formula & symmetry & method & remark & result & experiment \\
\hline
trigonal rubidium mercury uranium chloride RbHgUCl$_{6}$ & P-31c, trigonal & r2SCAN+rVV10 & - & convex hull distance ΔE$_{hull}$ 121 meV/atom; E$_{coh}$ 3.53 eV atom⁻¹; ρ 3.89 g/cm³; spin-orbit-corrected formation energy per atom -1.818 eV atom⁻¹ & - \\
monoclinic lithium bismuth plutonium selenide Li$_{3}$Bi$_{2}$PuSe$_{6}$ & C2/m, monoclinic & DFT (r2SCAN) & - & convex hull distance ΔE$_{hull}$ 0.0 meV/atom; E$_{coh}$ 3.44 eV atom⁻¹; ρ 6.55 g/cm³; spin-orbit-corrected formation energy per atom -1.072 eV atom⁻¹ & - \\
orthorhombic C$_{4}$H$_{5}$N$_{3}$ & Cmc2$_{1}$, orthorhombic & r2SCAN+rVV10 & - & convex hull distance ΔE$_{hull}$ 293 meV/atom; E$_{coh}$ 4.67 eV atom⁻¹; ρ 1.42 g/cm³ & - \\
K2Sn2S5 & C2/c & r2SCAN+rVV10 & - & convex hull distance ΔE$_{hull}$ 0.0 meV/atom; E$_{coh}$ 3.62 eV atom⁻¹; ρ 3.36 g/cm³; spin-orbit-corrected formation energy per atom -0.930 eV atom⁻¹ & density 3.33 g/cm³ (monoclinic, calculated from the measured cell, X-ray) \\
monoclinic potassium magnesium vanadium bromide KMgVBr$_{6}$ & C2/c, monoclinic & r2SCAN+U+rVV10 & - & convex hull distance ΔE$_{hull}$ 27 meV/atom; ρ 3.56 g/cm³ & - \\
triclinic AuTeI$_{3}$ & P1, triclinic & r2SCAN+rVV10 & - & convex hull distance ΔE$_{hull}$ 91 meV/atom; E$_{coh}$ 2.16 eV atom⁻¹; ρ 6.09 g/cm³; spin-orbit-corrected formation energy per atom -0.001 eV atom⁻¹ & - \\
rhombohedral K$_{3}$(B$_{12}$H$_{12}$)I & R-3m, rhombohedral & DFT (r2SCAN) & - & convex hull distance ΔE$_{hull}$ 6 meV/atom; E$_{coh}$ 4.29 eV atom⁻¹; ρ 1.91 g/cm³; spin-orbit-corrected formation energy per atom -0.495 eV atom⁻¹ & - \\
rhombohedral MgSn(SO$_{4}$)$_{3}$ & R3c, rhombohedral & DFT (r2SCAN) & - & convex hull distance ΔE$_{hull}$ 0.0 meV/atom; E$_{coh}$ 4.53 eV atom⁻¹; ρ 3.03 g/cm³; spin-orbit-corrected formation energy per atom -1.709 eV atom⁻¹ & MgSn(SO4)3 (rhombohedral): density 3.2 g/cm³ \\
KLiNpBr5 & C2/c & r2SCAN+U & - & convex hull distance ΔE$_{hull}$ 45 meV/atom; ρ 3.96 g/cm³ & - \\
monoclinic mercury(II) chromate & P2$_{1}$/c, monoclinic & DFT (r2SCAN) & - & convex hull distance ΔE$_{hull}$ 0.0 meV/atom; E$_{coh}$ 3.88 eV atom⁻¹; ρ 6.07 g/cm³; spin-orbit-corrected formation energy per atom -1.320 eV atom⁻¹ & density 6.14 g/cm³ \\
monoclinic sodium vanadium bromide Na$_{3}$VBr$_{6}$ & C2, monoclinic & r2SCAN+U+rVV10 & - & convex hull distance ΔE$_{hull}$ 33 meV/atom; ρ 3.57 g/cm³ & - \\
rhombohedral CsRbHCl & R3m, rhombohedral & r2SCAN+rVV10 & - & convex hull distance ΔE$_{hull}$ 35 meV/atom; E$_{coh}$ 2.59 eV atom⁻¹; ρ 3.15 g/cm³ & - \\
monoclinic sodium neodymium thulium selenide Na$_{3}$NdTm$_{2}$Se$_{6}$ & C2/m, monoclinic & r2SCAN+rVV10 & 4f levels left out & convex hull distance ΔE$_{hull}$ 6 meV/atom; ρ 5.63 g/cm³ & - \\
orthorhombic Na$_{2}$ZnPo$_{2}$ & Ibam, orthorhombic & r2SCAN+rVV10 & - & convex hull distance ΔE$_{hull}$ 0.0 meV/atom; E$_{coh}$ 2.45 eV atom⁻¹; ρ 5.82 g/cm³; spin-orbit-corrected formation energy per atom -0.605 eV atom⁻¹ & - \\
orthorhombic lutetium bismuth ruthenium oxide LuBiRu$_{2}$O$_{7}$ & Imma, orthorhombic & DFT (r2SCAN) & - & convex hull distance ΔE$_{hull}$ 9 meV/atom; E$_{coh}$ 5.37 eV atom⁻¹; ρ 8.74 g/cm³; spin-orbit-corrected formation energy per atom -1.774 eV atom⁻¹ & - \\
La2AuGaSe5 & Cmc21 & r2SCAN+rVV10 & - & convex hull distance ΔE$_{hull}$ 92 meV/atom; E$_{coh}$ 4.64 eV atom⁻¹; ρ 6.90 g/cm³; spin-orbit-corrected formation energy per atom -1.438 eV atom⁻¹ & - \\
triclinic C$_{20}$H$_{42}$S$_{2}$ & P-1, triclinic & r2SCAN+rVV10 & - & convex hull distance ΔE$_{hull}$ 37 meV/atom; E$_{coh}$ 4.21 eV atom⁻¹; ρ 1.19 g/cm³ & - \\
monoclinic MnNbO$_{3}$F & P2$_{1}$/m, monoclinic & r2SCAN+U & - & convex hull distance ΔE$_{hull}$ 35 meV/atom; ρ 4.61 g/cm³ & - \\
rhombohedral Li$_{4}$SrBi$_{2}$ intermetallic & R-3m, rhombohedral & DFT (r2SCAN) & - & convex hull distance ΔE$_{hull}$ 0.0 meV/atom; E$_{coh}$ 2.61 eV atom⁻¹; ρ 5.14 g/cm³; spin-orbit-corrected formation energy per atom -0.774 eV atom⁻¹ & - \\
orthorhombic lanthanum indium selenide LaInSe$_{2}$ & Amm2, orthorhombic & r2SCAN+rVV10 & - & convex hull distance ΔE$_{hull}$ 22 meV/atom; E$_{coh}$ 4.68 eV atom⁻¹; ρ 6.53 g/cm³ & - \\
monoclinic thallium calcium zinc bromide TlCaZnBr$_{5}$ & C2/c, monoclinic & r2SCAN+rVV10 & - & convex hull distance ΔE$_{hull}$ 34 meV/atom; E$_{coh}$ 3.17 eV atom⁻¹; ρ 4.49 g/cm³; spin-orbit-corrected formation energy per atom -1.435 eV atom⁻¹ & - \\
triclinic Rb$_{4}$CuSi$_{2}$O$_{7}$ & P-1, triclinic & r2SCAN+U & - & convex hull distance ΔE$_{hull}$ 0.0 meV/atom; ρ 3.68 g/cm³ & - \\
Pd2VTe6 & C2/m & r2SCAN+rVV10 & - & convex hull distance ΔE$_{hull}$ 63 meV/atom; E$_{coh}$ 3.56 eV atom⁻¹; ρ 7.45 g/cm³; spin-orbit-corrected formation energy per atom -0.352 eV atom⁻¹ & - \\
rhombohedral cesium cerium actinium sulfide Cs$_{3}$CeAc$_{3}$S$_{8}$ & R-3m, rhombohedral & r2SCAN+rVV10 & - & convex hull distance ΔE$_{hull}$ 42 meV/atom; E$_{coh}$ 4.99 eV atom⁻¹; ρ 4.57 g/cm³; spin-orbit-corrected formation energy per atom -2.140 eV atom⁻¹ & - \\
monoclinic sodium hafnium vanadium sulfide Na$_{3}$HfV$_{2}$S$_{6}$ & C2/m, monoclinic & DFT (r2SCAN) & - & convex hull distance ΔE$_{hull}$ 0.0 meV/atom; E$_{coh}$ 4.59 eV atom⁻¹; ρ 3.98 g/cm³; spin-orbit-corrected formation energy per atom -1.535 eV atom⁻¹ & - \\
monoclinic Bi$_{2}$IrSe$_{4}$Cl & C2/m, monoclinic & r2SCAN+rVV10 & - & convex hull distance ΔE$_{hull}$ 37 meV/atom; E$_{coh}$ 3.63 eV atom⁻¹; ρ 8.37 g/cm³; spin-orbit-corrected formation energy per atom -0.476 eV atom⁻¹ & - \\
monoclinic barium indium hafnium fluoride BaIn$_{2}$HfF$_{8}$ & P2/m, monoclinic & DFT (r2SCAN) & - & convex hull distance ΔE$_{hull}$ 140 meV/atom; E$_{coh}$ 4.97 eV atom⁻¹; ρ 5.12 g/cm³; spin-orbit-corrected formation energy per atom -3.275 eV atom⁻¹ & - \\
monoclinic cobalt neptunium fluoride CoNpF$_{6}$ & C2/m, monoclinic & r2SCAN+U & - & convex hull distance ΔE$_{hull}$ 47 meV/atom; ρ 4.97 g/cm³; spin-orbit-corrected formation energy per atom -3.338 eV atom⁻¹ & - \\
monoclinic GeIrTe & P2$_{1}$/c, monoclinic & DFT (r2SCAN) & - & convex hull distance ΔE$_{hull}$ 0.0 meV/atom; E$_{coh}$ 4.88 eV atom⁻¹; ρ 10.72 g/cm³; spin-orbit-corrected formation energy per atom -0.432 eV atom⁻¹ & - \\
zircon-type calcium chromate(VI) & - & DFT (r2SCAN) & - & convex hull distance ΔE$_{hull}$ 0.0 meV/atom; E$_{coh}$ 5.35 eV atom⁻¹; ρ 3.17 g/cm³ & density 3.12 g/cm³ \\
monoclinic potassium cadmium zinc chloride KCdZnCl$_{5}$ & C2/c, monoclinic & r2SCAN+rVV10 & - & convex hull distance ΔE$_{hull}$ 13 meV/atom; E$_{coh}$ 2.97 eV atom⁻¹; ρ 3.10 g/cm³ & - \\
hexagonal KPuO$_{2}$(CO$_{3}$) & P6$_{3}$/mmc, hexagonal & r2SCAN+U & - & convex hull distance ΔE$_{hull}$ 0.0 meV/atom; ρ 5.58 g/cm³ & - \\